Calculated properties

* Hf5MnZn4 [P4/mmm]: DFT-r2SCAN density of states at the Fermi level 0.32 per eV per atom
* Pd2Ni2TiHf2As4 [Pm]: DFT-r2SCAN density of states at the Fermi level 0.10 per eV per atom
* Ga3CoZr2 [P63/mmc]: DFT-r2SCAN density of states at the Fermi level 0.40 per eV per atom
* SnAl4Ru5 [P4/mmm]: DFT-r2SCAN density of states at the Fermi level 0.67 per eV per atom
* Co2Mg3Si [Fd-3m]: DFT-r2SCAN density of states at the Fermi level 0.47 per eV per atom
* Ir2La4F [Fd-3m]: DFT-r2SCAN density of states at the Fermi level 0.64 per eV per atom
* TaNbB2 [Amm2]: DFT-r2SCAN density of states at the Fermi level 0.22 per eV per atom
* Sr19Ba [P4/mmm]: DFT-r2SCAN density of states at the Fermi level 0.73 per eV per atom